Simulation summary

r2SCAN+rVV10 run on Y3Bi2Sb (P-3m1) finished: enthalpy of formation = -1.23 eV atom⁻¹
HSEsol run on orthorhombic NaInSn3Ge2 (#18) finished: theoretical energy gap = 0.47 eV
EAM (force field) run on tetragonal AlZr2Au3 (#123) finished: wavenumber of the lowest-lying optical phonon at the Brillouin zone centre (negative if imaginary) = 45.39 cm^-1
DFT (r2SCAN) run on orthorhombic CuZnGaSe3 (#21) finished: rigidity modulus = 31 GPa, Young's modulus E = 82 GPa
r2SCAN+U run on monoclinic Mg2CrNb2O8 (#15) finished: energy above the convex hull = 61 meV/atom, mass density = 4.72 g cm⁻³
MACE-MPA-0 (machine-learned potential) run on tetragonal KCd4Sb3 (#123) finished: volume per atom = 31.9 A^3/atom
DFT (r2SCAN) run on Ca2GaRhO5 (Cmc21) finished: bulk modulus K = 116 GPa
r2SCAN shifted to the HSE06 gap run on K2CaPuO6 (Fm-3m) finished: n(0) = 2.04, ε_∞ = 4.16, 589 nm refractive index = 2.15, photon energy at which the direct absorption coefficient reaches 1 μm⁻¹ = 3.51 eV, theoretical absorption threshold measured from the band-gap energy = 1.05 eV, photon energy at which the direct absorption coefficient reaches 10 μm⁻¹ = 3.55 eV